DFT results

CuGe<sub>2</sub>Mg<sub>2</sub>Pd (space group No. 72) by r2SCAN → visible light transmission (VLT) through a 10 nm film 53 %, energy width ΔE of the hyperbolic window 0.00 eV, average interband ε₂ between 800 and 2500 nm 30
Ag<sub>2</sub>AlCa<sub>2</sub> (space group No. 71) by r2SCAN → visible light transmission (VLT) through a 10 nm film 42 %, energy width ΔE of the hyperbolic window 0.00 eV, average interband ε₂ between 800 and 2500 nm 47